Simulation summary

PET-OMat-S (machine-learned potential) gives a gallium substitutional on aluminum ($\mathrm{Ga_{Al}}$) in Al$_{3}$Fe$_{2}$Si (Fd-3m, no. 227) (sublattice concentration 1/12) a substitutional energy of 0.5 eV.

PET-OMat-S (machine-learned potential) predicts that a cadmium substitutional on silver ($\mathrm{Cd_{Ag}}$) (13-fold site) in Ag$_{2}$Al$_{4}$Cu$_{3}$Ti (Cm, no. 8) (sublattice concentration 1/6) has a substitutional energy of 0.4 eV.